Computed values

FePdOTe [P4/nmm, no. 129], uniaxial strain ∥ [110]: -1.5%; PBEsol; net magnetic moment μ 0.77 μB/atom
Co7La3C2 [R-3m, no. 166]; r2SCAN; net magnetic moment μ 0.00 μB/atom
SnCo2Mn [Fm-3m, no. 225], (001) biaxial strain, ε = +1.5%; LDA; net magnetic moment μ 1.25 μB/atom [experiment: unstrained SnCo2Mn (L2_1 Heusler, Fm-3m): saturation moment per atom = 1.25 μB (magnetic measurements)]
AlNi7 [I4/mmm, no. 139], (100) surface plane, slab thickness = 7.0 Å; r2SCAN; net magnetic moment μ 0.52 μB/atom